Ta₂RhCu₅ (Amm2)
functional: PBEsol
cell volume: 212.8 Å³
number of formula units Z: 2

pyrite-type SiO2 (Pa-3)
functional: r2SCAN+SOC
cell volume V: 87.72 Å³
number of formula units Z: 4

Fe₃Ni₅ (Pmm2)
functional: MACE-MPA-0 (machine-learned potential)
unit-cell volume (8 atoms): 90.88 Å³

GeAsF₇ (R3m)
functional: rev-vdW-DF2
volume of the conventional unit cell (hexagonal axes): 499.0 Å³
number of atoms in the cell: 27

SrZrN₂ (P4/nmm)
functional: r2SCAN
unit cell volume: 136.4 Å³
number of formula units Z: 2

antifluorite Mg2Ge (Fm-3m)
functional: HSE06
cell volume: 260.0 Å³
number of formula units Z: 4

ThRuTe (F4̄3m)
functional: r2SCAN
unit cell volume (12 atoms): 298.2 Å³
volume per atom: 24.85 Å³

ZrTiO₄ (P2₁/m)
functional: PET-OMat-S (machine-learned potential)
volume of the conventional unit cell (12 atoms): 134.3 Å³

InGa₃Al₂P₆ (Pm)
functional: SevenNet-l3i5 (machine-learned potential)
unit cell volume: 260.0 Å³
number of formula units Z: 1
volume per atom: 21.67 Å³

Co₂RuAl₃ (P4/mmm)
functional: PBEsol
cell volume V (Z = 1): 71.78 Å³

Si₅C (P3m1)
functional: HSE06
cell volume (6 atoms): 99.98 Å³
volume per atom: 16.66 Å³

NaGaTe₂ (I4/mcm)
functional: r2SCAN
unit cell volume (16 atoms): 464.4 Å³
volume per atom: 29.02 Å³